Calculated properties

formula & space group & theory & permittivity at 633 nm (ε1) & permittivity at 633 nm (ε2) \\
\hline
full-Heusler Co$_2$MnAl & - & r2SCAN meta-GGA & 12 & 16 \\
CaLa$_2$Ni$_2$ intermetallic & No. 127 & r2SCAN meta-GGA & -4.0 & 22 \\
Y$_3$Ag$_2$Ga$_9$ intermetallic & No. 71 & r2SCAN meta-GGA & 2.4 & 27 \\
ScRuGa intermetallic & No. 189 & r2SCAN meta-GGA & 10 & 24 \\
Au2InGa3 & P-4m2 & r2SCAN meta-GGA & -5.4 & 28 \\
Hf$_2$FeRu intermetallic & No. 123 & r2SCAN meta-GGA & 7.9 & 20 \\
YNi$_4$Al intermetallic & No. 216 & r2SCAN meta-GGA & -6.9 & 13 \\
thorium titanium silicide ThTiSi$_3$ & No. 194 & r2SCAN meta-GGA & 6.4 & 25 \\
Ba$_3$Mg$_7$Al$_2$ intermetallic & No. 166 & r2SCAN meta-GGA & -7.1 & 16 \\
Ni$_2$AgZn$_9$ intermetallic & No. 123 & r2SCAN meta-GGA & -9.1 & 18 \\
WMoNi$_4$ intermetallic & No. 47 & r2SCAN meta-GGA & 5.4 & 31 \\
Ca$_3$Pd$_3$Al intermetallic & No. 63 & r2SCAN meta-GGA & -7.7 & 6.3 \\
Hf$_3$Cu$_4$Sn$_4$ intermetallic & No. 121 & r2SCAN meta-GGA & 5.1 & 23 \\
strontium copper gold phosphide SrCuAuP & No. 129 & r2SCAN meta-GGA & -1.1 & 7.7 \\
La8NSe4S3 & R-3m & r2SCAN+rVV10 & -1.9 & 2.3 \\
Mg$_5$In$_6$Ga intermetallic & No. 71 & r2SCAN meta-GGA & -37 & 23 \\
TaPd$_2$Cu intermetallic & No. 139 & r2SCAN meta-GGA & 13 & 22 \\